Computed values

[HSE06] BaAlNbO5 in C2/c: average nearest-neighbor distance around Ba (CN = 7) = 2.677 Å